First-principles data

calcium titanium hydride CaTiH3 in Pm-3m by DFT-PBE -> magnetic moment per formula unit 0.00 μB
GdIrPt intermetallic in Imma by DFT (r2SCAN) -> total moment μ_tot 7.15 μB per formula unit
barium samarium copper oxide BaSm2CuO5 in Pnma by RPBE (remark: in its own antiferromagnetic order; 4f moments left out) -> total magnetic moment 0.00 μB per formula unit
Sc2ZrFe intermetallic in Cmcm by DFT (r2SCAN) -> net magnetic moment 0.00 μB/formula unit